tetragonal MgTi$_{2}$In$_{2}$ (#127); r2SCAN (remark: The state that began with all its spins parallel has moments of quite other sizes, and lies 54 meV per spin above this order in r2SCAN, which is far less than in the model. So its spins don't follow the model, and none of these values can be relied on); Curie–Weiss temperature -651 K
Ta5V (Cmmm), +0.75% biaxial strain in the (010) plane; HSE06; min. optical phonon freq. at Γ (imag. as negative) 72.70 cm-1
amorphous Co82Ta18; r2SCAN (remark: a learned potential made the glass; some cells are partly ordered); harmonic vibrational heat capacity per unit mass at 500 K 0.300 J/g·K; harmonic vibrational heat capacity per unit mass at 600 K 0.303 J/g·K
baddeleyite (zirconium oxide), defect pair of niobium substituting for zirconium and yttrium substituting for zirconium; HSE06; E$_{b}$ for Fermi energy at mid-gap (positive = bound) 0.29 eV; E$_{b}$ for Fermi energy at the conduction band edge (positive = bound) -0.12 eV; E$_{b}$ for neutral defects (positive = bound) 3.60 eV
trigonal RaCd$_{2}$Sb$_{2}$ (#164); r2SCAN (remark: without LO-TO splitting); highest phonon wavenumber at q = 0 (without LO–TO splitting) 131 cm-1
UCo2P2 (P4/nmm); r2SCAN; bulk elastic modulus 179 GPa
Ti9Ta4Al11 (Cmmm); r2SCAN; electric field gradient V$_{zz}$ at Ta 7.23 ×10²¹ V/m²; (V$_{xx}$ − V$_{yy}$)/V$_{zz}$ at the Ta site 0.65; size of the Ta NMR quadrupolar coupling C$_{Q}$ 554 MHz; highest ν$_{NQR}$(Ta) 113 MHz
Ni$_{3}$Cr/a-ZrO$_{2}$ stack; r2SCAN with HSE06 band edges (remark: a learned potential made the glass; doubtful); E$_{F}$ − E$_{v}$ at the interface 3.51 eV
rhombohedral KLaIn$_{2}$Br$_{6}$ (#146); r2SCAN+rVV10; energy above the convex hull 81 meV/atom; cohesive energy (E$_{coh}$) 3.48 eV/atom; crystal density 3.92 g/cm³
monoclinic NaCu$_{3}$F$_{7}$ (#15); r2SCAN and HSE06; strongest IR peak position 466 cm-1; integrated intensity of the strongest infrared absorption band 428 km/mol; total infrared absorption intensity 2125 km/mol; highest polar longitudinal optical phonon frequency 618 cm-1
DyPS4 (No. 142), N at the S position (NS), site 32g at 0.07 0.0 0.84; r2SCAN with HSE06 band edges (remark: 4f levels left out); (1+/3+) charge transition level below the CBM 2.82 eV; acceptor ionization energy (1-/0) 0.85 eV; (1-/0) charge transition level below the CBM 2.36 eV
CoAuNi (I4mm); PET-OMat-S (machine-learned potential); min. optical phonon freq. at Γ (imag. as negative) 104.8 cm-1